amorphous AlN, Zn on Al's site, mean over sites
functional: HSE06 hybrid DFT
remark: this method missed its lab check in oxides; a learned potential made the glass; only 3 of 6 sites gave a value
vertical trap level above the valence band edge for q = 0 → -1: 1.64 eV
vertical trap depth below the conduction band edge for q = 0 → -1: 1.80 eV

amorphous Ge<sub>33.33</sub>O<sub>66.67</sub>, V<sub>O</sub>, site-averaged
functional: HSE06 hybrid DFT
remark: this method missed its lab check; a learned potential made the glass
vertical trap level above the valence band edge for q = +1 → 0: 4.08 eV
vertical trap depth below the conduction band edge for q = +1 → 0: 1.14 eV
vertical trap level above the valence band edge for q = -1 → 0: 3.41 eV
vertical trap depth below the conduction band edge for q = -1 → 0: 1.82 eV
vertical trap level above the valence band edge for q = -2 → -1: 3.38 eV
vertical trap depth below the conduction band edge for q = -2 → -1: 1.84 eV

amorphous O<sub>66.67</sub>Si<sub>33.33</sub>, V<sub>O</sub>, site-averaged
functional: HSE06 hybrid DFT
remark: this method missed its lab check; a learned potential made the glass; HSE06 spreads holes too much in silica; often inside a band
vertical trap level above the valence band edge for q = +1 → +2: -0.15 eV
vertical trap depth below the conduction band edge for q = +1 → +2: 7.64 eV
vertical trap level above the valence band edge for q = 0 → +1: -0.11 eV
vertical trap depth below the conduction band edge for q = 0 → +1: 7.60 eV